First-principles data

Sc3Zn7Al2 (R-3m, no. 166) by r²SCAN => single-crystal elastic constant C11 163 GPa, single-crystal elastic constant C12 56.9 GPa, single-crystal elastic constant C13 54.1 GPa, single-crystal elastic constant C33 175 GPa, single-crystal elastic constant C44 58.3 GPa, single-crystal elastic constant C14 -1.2 GPa
EuCu3Fe4O12 (Im-3, no. 204) by r²SCAN+U => single-crystal elastic constant C11 330 GPa, single-crystal elastic constant C12 144 GPa, single-crystal elastic constant C44 101 GPa
Cu7Ag (P-1, no. 2) by r²SCAN => single-crystal elastic constant C45 16.2 GPa, single-crystal elastic constant C46 -8.2 GPa, single-crystal elastic constant C56 -8.0 GPa
Ta5W (Cmmm) by r²SCAN => single-crystal elastic constant C44 73.8 GPa, single-crystal elastic constant C55 65.5 GPa, single-crystal elastic constant C66 70.9 GPa